DFT results

K2Ta3Se9 [Cm] was studied in DFT (r2SCAN), where its net moment equals 0.00 μB/formula unit.

Co2MgV [P4/mmm] was studied in r²SCAN+rVV10 (remark: other calculations of this phase find no net moment), where its net moment equals 1.33 μB/formula unit.

Co2PoO3Cl2 [P21/m] was studied in r²SCAN+U+rVV10, where its net moment equals 0.00 μB/formula unit.

Ba2O5Y2 [C2/m] was studied in r²SCANh, where its net moment equals 0.00 μB/formula unit.

Ba2ScWO5N [I4mm] was studied in DFT (r2SCAN), where its net moment equals 0.00 μB/formula unit.

VMoS2Se2 [P-6m2] was studied in DFT (LDA), where its net moment equals 0.36 μB/formula unit.

Within r²SCAN+rVV10, Pt2SnSe3 [P-3m1] is found to have a net moment of 0.00 μB/formula unit.

Within DFT (r2SCAN), Co9Si2Y [I41/amd] is found to have a net moment of 12.79 μB/formula unit.

Within DFT (PBEsol), MoNbPt6 [P4/mmm] is found to have a net moment of 2.68 μB/formula unit.

Al9CoRuW [R3] was studied in DFT (PBEsol) (remark: another spin order may be lower), where its net moment equals 1.18 μB/formula unit.

Cr4MoNb [F-43m] was studied in DFT (r2SCAN), where its net moment equals 1.11 μB/formula unit.

Al3Be2C2N3Si [R3m] was studied in r²SCAN+rVV10, where its net moment equals 0.00 μB/formula unit.

Within DFT (r2SCAN), Cl9Ge3Na2Tl [P3c1] is found to have a net moment of 0.00 μB/formula unit.

Pd16Si15Sn [Cm] was studied in DFT (r2SCAN), where its net moment equals 0.00 μB/formula unit.

Within r²SCANh, BKNa2P2 [I4/mmm] is found to have a net moment of 0.00 μB/formula unit.

Ca2NiRh [R3m] was studied in r²SCAN+rVV10, where its net moment equals 0.3 μB/formula unit.

O9RuSr3Ti2 [P-3m1] was studied in DFT (PBE), where its net moment equals 2.01 μB/formula unit.

Hf3MoN6 [P-62m] was studied in DFT (r2SCAN), where its net moment equals 0.00 μB/formula unit.

Within r²SCAN+rVV10, KGdZnS3 [Cmcm] is found to have a net moment of 0.00 μB/formula unit.